Ag4CdSi2S7 in #9, F_S, 4a site at x = 0.39, y = 0.2, z = 0.62, growth conditions giving the lowest defect formation energy
functional: r2SCAN with HSE06 band edges
formation energy with Fermi level in mid gap: 1.12 eV

AsP5 in Cm, at 600 K
functional: r2SCAN+rVV10
lattice thermal conductivity (a): 1.7 W/(m K)
lattice thermal conductivity (b): 22 W/(m K)
lattice thermal conductivity (c): 2.9 W/(m K)